At the r2SCAN level, intermetallic Rh6Sn5Bi [P-6, hexagonal] shows a volume of the conventional unit cell of 238.0 Å³ and a number of atoms in the cell of 12.

At the PBEsol level, AcLa2O4I [P4/mmm] shows a unit-cell volume (8 atoms) of 167.4 Å³.